- BiKO$_{2}$ (#166): MACE-MPA-0 (machine-learned potential) cell volume V (hexagonal axes, 12 atoms) 218.6 Å³, volume per atom 18.22 Å³
- GaAlAsSb (#9): r2SCAN meta-GGA cell volume V (16 atoms) 413.1 Å³
- HfSe (#187): r2SCAN meta-GGA cell volume 38.66 Å³, number of atoms in the cell 2
- Sn$_{2}$PdCa (#63): PET-MAD-S 1.6 (machine-learned potential) unit cell volume (Z = 4) 370.5 Å³, volume per atom 23.16 Å³